orthorhombic HfZrLiCuSn$_{4}$ (space group No. 25) by r2SCAN => cell volume V 161.2 Å³, number of atoms in the cell 8, volume per atom 20.15 Å³
trigonal Pt$_{2}$Pd$_{3}$Ge$_{2}$V$_{3}$ (space group No. 156) by r2SCAN => unit cell volume 173.8 Å³, number of atoms in the cell 10, volume per atom 17.38 Å³
monoclinic W$_{3}$CrO$_{12}$ (space group No. 8) by rev-vdW-DF2 => unit cell volume (32 atoms) 437.2 Å³
hcp Fe (space group P63/mmc) by PBE => volume of the unit cell 20.35 Å³, number of atoms in the cell 2, volume per atom 10.17 Å³